Crystal & Symmetry & Theory & Result \\
\hline
Mn6Ti5Ge7O30 & P-1, triclinic & r2SCAN+U & unit cell volume (48 atoms) 575.0 Å³ \\
GeSb2Se2Te2 & I-4m2, tetragonal & r2SCAN meta-GGA & unit cell volume (14 atoms) 398.4 Å³ \\
MnHfN2 & I41/amd & r2SCAN meta-GGA & unit cell volume 180.2 Å³; number of formula units Z 4; volume per atom 11.26 Å³ \\
LiCoGe & P4/nmm, tetragonal & r2SCAN meta-GGA & unit cell volume (6 atoms) 87.66 Å³ \\
Hf2SnP & R3m, rhombohedral & r2SCAN meta-GGA & unit cell volume (hexagonal axes) 245.0 Å³; number of atoms in the cell 12 \\
Y2STe2 & R3m, rhombohedral & rev-vdW-DF2 & unit cell volume (hexagonal axes) 463.8 Å³; number of formula units Z 3 \\
Y(ClO4)3 & P63/m, hexagonal & r2SCAN meta-GGA & unit cell volume 433.3 Å³; number of atoms in the cell 32; volume per atom 13.54 Å³ \\
LaAs2 & P21/c, monoclinic & r2SCAN+rVV10 & unit cell volume (12 atoms) 301.0 Å³ \\